Calculated properties

## Ca8N4Se (space group F-43m)
DFT (r2SCAN) results
density-of-states mass of conduction electrons: 3.8 m0
effective density of states in the conduction band at room temperature: 1.9e+20 per cm³
energy separation to the next conduction band: 0.48 eV
mh: 2.8 m0
hole density-of-states effective mass: 9.7 m0
VB effective density of states at room temperature: 7.5e+20 per cm³

## K3MnCrO8 (space group R3m, no. 160)
r2SCAN + spin-orbit coupling results
electronic band gap at the r2SCAN+SOC level: 1.07 eV

## Sr2V0.75Sn0.25O4 (space group I4/mmm, no. 139), chemically disordered alloy
r2SCAN+U results
average nearest-neighbor distance d(V–O): 1.94 angstrom
average nearest-neighbor distance d(Sn–O): 2.03 angstrom

## potassium ruthenate (space group Pnma, no. 62)
DFT (r2SCAN) results
energy above the convex hull: 33 meV per atom
cohesive energy: 4.24 eV/atom
volumetric mass density: 3.22 g cm⁻³